Calculated properties

Compound	Symmetry	Case	Functional	Remark	Result
tetragonal VNi3(112) deposited on trigonal SnS2(0001)	-	-	r²SCAN+rVV10	this method failed a lab check: work of separation	ideal work of separation 2.41 J/m^2
monoclinic RhBa4AsBrCl	P2/m	-	GGA-PBEsol	doubtful	hole effective mass (harmonic mean over directions) 0.974 m_0
tetragonal Au4Ag3Ge	I4/mmm	-	r²SCAN	-	450 nm reflectance 63 %; 550 nm reflectance 69 %; 633 nm reflectance 71 %; 650 nm reflectance 72 %
tetragonal VYSi	P4/nmm	-	r²SCAN	-	Vzz(Y) -2.48 ×10²¹ V/m²; ηQ(Y) 0.00; Vzz(V) 0.47 ×10²¹ V/m²; ηQ(V) 0.00; V quadrupolar coupling magnitude 0.596 MHz; position of the highest-frequency peak in the vanadium NQR spectrum 0.128 MHz
hexagonal CuF3	P6_322	ε_biax = -3% in the (10-10) plane	PET-MAD-S 1.6 (machine-learned potential)	without LO-TO splitting	highest phonon wavenumber at q = 0 (without LO–TO splitting) 560 cm-1
orthorhombic CoMn2Ge	Imm2	-	r²SCAN	-	manganese phonon band centre 192 cm-1; cobalt phonon band centre 170 cm-1; germanium phonon band centre 162 cm-1
orthorhombic CdAg2SiTe2Se2	Fmm2	-	r²SCAN and r²SCAN+rVV10	-	wavenumber of the highest-lying longitudinal polar phonon 390 cm-1
monoclinic MoGdO4Cl	C2/m	-	r²SCAN	-	electron DOS mass mde 1.6 m_0; effective DOS Nc (T = 300 K) 4.9e+19 cm⁻³; spacing of the two lowest conduction bands in the spin channel of the CBM 0.28 eV; hole effective mass mh* 1.8 m_0; mh* (DOS) 9.9 m_0; effective density of states for holes at T = 300 K 7.8e+20 cm⁻³
orthorhombic Au5IrSc6	Cmmm	-	r²SCAN	-	hyperbolic window width 0.00 eV; interband ε2 averaged over 800–2500 nm 18
NaMo6Se8	R-3	-	r²SCAN, from the Fermi surface	-	average plasma frequency 1.35 eV
orthorhombic Mg8SeTe7	Fmm2	+1.5% biaxial strain parallel to (100), zero out-of-plane strain	GGA-PBEsol	-	hole effective mass (harmonic mean over directions) 0.724 m_0; E_strain 3.694 meV atom⁻¹; average of the two in-plane principal stresses (tension taken as positive) 1.210 GPa
orthorhombic Al4P3Sb	Amm2	uniaxial [100] strain of +1%	GGA-PBEsol	-	cell parameter a 4.022 Å; lattice parameter b 7.978 Å; c-axis length 11.22 Å; volumetric mass density 2.977 g cm⁻³; mean nearest-neighbor separation 2.406 Å; distance from antimony to the closest atom in its first coordination shell 2.560 Å